Simulation summary

Au2AlCrO4 (space group P-3m1)
functional: r2SCAN+U
largest atomic moment: 2.42 μB
magnetisation: 0.00 T
lead of parallel spins over the best other order: -9 meV per magnetic atom

CsCl-type CuPd, ε_biax = +2.4% in the (001) plane
functional: DFT-r2SCAN
remark: without LO-TO splitting
highest zone-center phonon frequency: 212 cm-1